DFT results

orthorhombic Ti2Ge3Si (Pmma); r²SCAN; average atomic basin volume of titanium from Bader analysis 10.4 Å3; average atomic basin volume of germanium from Bader analysis 18.7 Å3; average atomic basin volume of silicon from Bader analysis 16.6 Å3
weberite Na2NiFeF7; r2SCAN+U and HSE06 (remark: has imaginary modes); high-frequency dielectric constant 2.18; optical index n 1.48; refractive index anisotropy (Δn) 0.028; reflectivity below the band gap 0.037; electronic polarizability 9.27 Å³ per formula unit; wavenumber of the highest-lying longitudinal polar phonon 611 1/cm